DFT results

## CaCu2Ga3 [P6/mmm]
LDA results
average volume per atom: 15.9 Å³/atom

## cubic CsGa6 [No. 221]
PBEsol results
average volume per atom: 30.8 Å³/atom